DFT results

With r²SCAN, we obtain for Sc4Pd2AuGa (R-3m) an energy above the convex hull of 5 meV per atom, an atomisation energy per atom of 4.66 eV per atom, a density of states at the Fermi level of 0.62 per eV per atom, a bare electronic specific heat coefficient γ of 11.60 mJ/(mol K²), a crystallographic density Dx of 7.38 g/cc and a formation energy with SOC of -0.845 eV per atom.